First-principles data

| formula | space group | theory | result |
|---|---|---|---|
| SrTm2S4 (strontium thulium sulfide) | Pnma, #62 | DFT-r2SCAN | electron effective mass along the b axis 0.29 m0; c-axis electron effective mass 0.65 m0; electron effective mass along a 1.0 m0 |
| MnTiWO6 (manganese titanium tungsten oxide) | P-31c, #163 | r2SCAN+U | effective mass of electrons in the (001) plane 3.2 m0; c-axis electron effective mass 9.5 m0 |
| Ag5Zn2F12 (silver zinc fluoride) | C2/m, #12 | DFT-r2SCAN | electron effective mass along the b axis 1.2 m0; electron effective mass m_e* at 3° from a 9.7 m0 |
| PbTl2Br2F2 | I4/mmm, #139 | r2SCAN+rVV10 | effective mass of electrons in the (001) plane 0.86 m0; c-axis electron effective mass 0.38 m0 |
| Al2SrGe2O8 | C2/c, #15 | DFT-r2SCAN | electron effective mass m_e* at 12° to [10−1] 0.46 m0; electron effective mass perpendicular to that direction 0.45 m0 |
| C13H19NO2 | P-1, #2 | r2SCAN+rVV10 | electron effective mass along a 3.0 m0; effective mass of electrons at an angle of 6° to the crystallographic b axis 33 m0 |
| C3H4N6O2 | P2_1/c, #14 | r2SCAN+rVV10 | electron m* at 16° relative to the a–b plane normal 47 m0 |
| Rb3LaY2S6 | C2/m | r2SCAN+rVV10 | electron effective mass along the b axis 0.57 m0; electron effective mass m_e* at 8° from a 0.58 m0; electron m* at 8° relative to the a–b plane normal 0.69 m0 |